| formula | symmetry | system | functional | result |
|---|---|---|---|---|
| Ca₂Ge₇Rh₁₂ | P6̄ | - | DFT (r2SCAN) | ⟨q_Bader⟩(Ca) 1.42 e; ⟨q_Bader⟩(Rh) -0.41 e; ⟨q_Bader⟩(Ge) 0.30 e |
| LiGaGe-type lithium zinc antimonide | - | - | DFT (r2SCAN) | m*_DOS (electrons) 0.93 m_0; Nc at 300 K 2.2e+19 cm^-3; gap to the next-higher conduction band 0.16 eV; hole effective mass 0.24 m_0; valence band DOS mass 0.50 m_0; NV (300 K) 8.7e+18 cm^-3 |
| Be₂Hg₃Se₄Te | Imm2 | - | DFT (r2SCAN) | atomic volume 24.7 Å3/atom |
| GaAlTe3 | Cc | interstitial Te | r2SCAN+rVV10 with HSE06 band edges | (+2/+1) defect level above the top of the valence band 0.10 eV; (+2/+1) defect level below the bottom of the conduction band 1.30 eV; (+1/0) defect level above the top of the valence band 0.33 eV; (+1/0) defect level below the bottom of the conduction band 1.07 eV |